According to r2SCAN with spin–orbit coupling, electrons in Ba3Zn6Si4TeO20 (C2/m) has a thermopower at room temperature for a doping level of 1e+18 cm⁻³ of -388 μV K⁻¹, a thermopower at room temperature for a doping level of 1e+19 cm⁻³ of -199 μV K⁻¹ and a thermopower at room temperature for a doping level of 1e+20 cm⁻³ of -62 μV K⁻¹.
At the DFT-r2SCAN level, a (131) slab of SrCa5O6 (C2/m) (terminated by SrCa5O6 over SrCa5O6, from the bulk band edges) shows a surface EA of 0.15 eV.
At the DFT-PBEsol level, InGa2N2As (Imm2) (under biaxial strain of -1.5% in the (001) plane) shows a softest optical mode frequency at q = 0 (negative if unstable) of 59.97 1/cm.
At the DFT-r2SCAN level, YNi4Cd (F-43m) shows a principal component of the electric field gradient at the yttrium site of 0.00 ×10²¹ V/m², a principal component of the electric field gradient at the nickel site of -1.57 ×10²¹ V/m², an asymmetry parameter of the electric field gradient at Ni of 0.00, a magnitude of the Ni quadrupole coupling constant of 6.14 MHz, a highest-frequency Ni NQR line of 3.07 MHz and a principal component of the electric field gradient at the cadmium site of 0.00 ×10²¹ V/m².